Simulation summary

SevenNet-l3i5 (machine-learned potential) gives ZnGePAs (space group I212121) a cell volume V of 350.7 Å³ and a number of formula units Z of 4. r2SCAN meta-GGA gives CaPd2Zn2 intermetallic (space group I4/mmm) a cell volume V (10 atoms) of 183.0 Å³ and a volume per atom of 18.30 Å³.